formula, symmetry, functional, remark, result
monoclinic GeAsP, No. 4, r2SCAN+rVV10, without LO-TO splitting, highest zone-center phonon frequency 373 cm-1
rhombohedral Tl₂Ga₂Se₃Te, No. 160, SCAN+rVV10, -, volume 29.0 Å³/atom